When VWSi4C6 (P3m1) is calculated with r2SCAN meta-GGA, the average DOS within approximately ±0.4 eV of the Fermi level is 0.310 states/eV per atom.
When a neutral Cu-on-In antisite defect (site 1 of 2) in In3CuAu12 (P4/mmm) (calculated in a cell of 32 atoms) is calculated with r2SCAN+rVV10, the average DOS within approximately ±0.4 eV of the Fermi level is 0.305 states/eV per atom.
When P at the Se position in Sc5CSe4 (I4/m) (substitution level 1/12) is calculated with HSE06 hybrid DFT, the average DOS within approximately ±0.4 eV of the Fermi level is 0.350 states/eV per atom.
We ran TM on Mn2Fe3Co (P3m1) and found that its average DOS within approximately ±0.4 eV of the Fermi level is 0.889 states/eV per atom, its spin polarisation in the vicinity of the Fermi level is 59.49 % and its largest local magnetic moment (spin contribution) is 2.422 μ_B.
When Al at the Mg position in MgCa5 (P-6m2) (substitution level 1/4) is calculated with HSE06 hybrid DFT, the average DOS within approximately ±0.4 eV of the Fermi level is 0.858 states/eV per atom.
We ran r2SCAN meta-GGA on Pd5Si2 (C2/c) (external pressure of 4 GPa) and found that its average DOS within approximately ±0.4 eV of the Fermi level is 0.302 states/eV per atom.
We ran MS1 on Sn2AlAg3Sr6 (C2) and found that its average DOS within approximately ±0.4 eV of the Fermi level is 0.668 states/eV per atom.
We ran rev-vdW-DF2 on PbAuZr (P-6m2) (with the lattice vectors of ZrAuGa) and found that its average DOS within approximately ±0.4 eV of the Fermi level is 0.543 states/eV per atom.
When MnCuSrGe2 (F222) (F222 atomic arrangement) is calculated with DFT (PBEsol) (remark: not the ground state), the average DOS within approximately ±0.4 eV of the Fermi level is 0.571 states/eV per atom, the spin polarisation in the vicinity of the Fermi level is -3.06 %, the largest local magnetic moment (spin contribution) is 2.848 μ_B and the ΔE relative to the I-4m2 configuration is 11.18 meV atom⁻¹.
When Pd9Ca3B2Ge (P-3) is calculated with r2SCAN meta-GGA, the average DOS within approximately ±0.4 eV of the Fermi level is 0.321 states/eV per atom.
We ran WC on Al at the Zn position (next to 4 Au and 4 Rh) in Zn4AuRh3 (Pmmm) (substitution level 1/16) and found that its average DOS within approximately ±0.4 eV of the Fermi level is 0.324 states/eV per atom.
We ran HSE06 hybrid DFT on P substituting for N in Ti3Ga2N (P4132) (1 in 4) and found that its average DOS within approximately ±0.4 eV of the Fermi level is 0.482 states/eV per atom.
When GaCo4Mn3 (Cmmm) is calculated with DFT (PBEsol), the average DOS within approximately ±0.4 eV of the Fermi level is 0.713 states/eV per atom, the spin polarisation in the vicinity of the Fermi level is 68.59 %, the largest local magnetic moment (spin contribution) is 2.744 μ_B and the ΔE relative to the P4/mmm configuration is 15.81 meV atom⁻¹.
We ran HSE06 hybrid DFT on S substituting for N in W2N (P63/mmc) (1 in 8) and found that its average DOS within approximately ±0.4 eV of the Fermi level is 0.412 states/eV per atom.
When Zn2Au3Pd7 (Fmmm) is calculated with r2SCAN+SOC, the average DOS within approximately ±0.4 eV of the Fermi level is 0.657 states/eV per atom.
We ran BLYP on Ti3HfC3 (Cmcm) and found that its average DOS within approximately ±0.4 eV of the Fermi level is 0.423 states/eV per atom.
We ran DFT (PBEsol) on sigma-Ta2Al (P42/mnm) (-1.2% biaxial strain in the (001) plane) and found that its average DOS within approximately ±0.4 eV of the Fermi level is 0.615 states/eV per atom, its E(ε) − E(0) is 5.895 meV atom⁻¹ and its mean in-plane stress σ_∥ (positive = tensile) is -4.785 GPa.
We ran r2SCAN meta-GGA on CrIrAl2O8 (Cmmm) and found that its average DOS within approximately ±0.4 eV of the Fermi level is 0.303 states/eV per atom, its spin polarisation in the vicinity of the Fermi level is 46.65 % and its largest local magnetic moment (spin contribution) is 1.897 μ_B.
When LaNi2Al3 (P6/mmm) is calculated with HSE06 hybrid DFT, the average DOS within approximately ±0.4 eV of the Fermi level is 0.483 states/eV per atom.
When Ta at the Mg position in AlB2-type MgB2 (P6/mmm) (substitution level 1/18) is calculated with DFT (PBEsol), the average DOS within approximately ±0.4 eV of the Fermi level is 0.216 states/eV per atom.
When Sb3TeS (P2/m) (superlattice, 1/1 stacking) is calculated with DFT (PBEsol), the average DOS within approximately ±0.4 eV of the Fermi level is 0.467 states/eV per atom.
When Sn3YN4 (P6_3/mmc) is calculated with optB88-vdW, the average DOS within approximately ±0.4 eV of the Fermi level is 0.119 states/eV per atom.
When SrMnIrAs2 (F222) is calculated with WC, the average DOS within approximately ±0.4 eV of the Fermi level is 0.535 states/eV per atom and the largest local magnetic moment (spin contribution) is 2.354 μ_B.
We ran DFT-LDA on Ca3Mn2O7 (I4/mmm) (remark: not the ground state) and found that its average DOS within approximately ±0.4 eV of the Fermi level is 0.363 states/eV per atom, its spin polarisation in the vicinity of the Fermi level is 88.64 % and its largest local magnetic moment (spin contribution) is 2.487 μ_B.
When PdPtFe2 (P2/m) is calculated with HSE12s, the average DOS within approximately ±0.4 eV of the Fermi level is 0.313 states/eV per atom, the spin polarisation in the vicinity of the Fermi level is -42.48 % and the largest local magnetic moment (spin contribution) is 3.533 μ_B.
When PdZr2Sb3 (P-4m2) is calculated with rev-vdW-DF2, the average DOS within approximately ±0.4 eV of the Fermi level is 0.550 states/eV per atom.
When a neutral Se-on-Ag antisite defect (site 2 of 3) in SnAg5Se6 (C2/m) (calculated in a cell of 36 atoms) is calculated with HSE06 hybrid DFT, the average DOS within approximately ±0.4 eV of the Fermi level is 0.290 states/eV per atom.
We ran HSE06 hybrid DFT on Al3GaN3As (P3m1) and found that its average DOS within approximately ±0.4 eV of the Fermi level is 0.069 states/eV per atom.
When La substituting for Sr in Ba2SrCa (P4/mmm) (1 in 8) is calculated with DFT (PBEsol), the average DOS within approximately ±0.4 eV of the Fermi level is 1.492 states/eV per atom.
We ran optB88-vdW on Ga at the Zn position (4-fold site) in In2Zn3Ba2 (C2/m) (substitution level 1/12) and found that its average DOS within approximately ±0.4 eV of the Fermi level is 0.653 states/eV per atom.
We ran r2SCAN meta-GGA on MoTa3Ti4C6 (P1) and found that its average DOS within approximately ±0.4 eV of the Fermi level is 0.371 states/eV per atom and its enthalpy of mixing ΔH_mix from the C2/m end members Ti2Ta2C3 and Ti2Mo2C3 is 1.359 meV atom⁻¹.
When NbTaS4 (P-3m1) (biaxially strained by +1% in the (0001) plane) is calculated with rVV10, the average DOS within approximately ±0.4 eV of the Fermi level is 0.709 states/eV per atom, the E(ε) − E(0) is 3.089 meV atom⁻¹ and the mean in-plane stress σ_∥ (positive = tensile) is 2.287 GPa.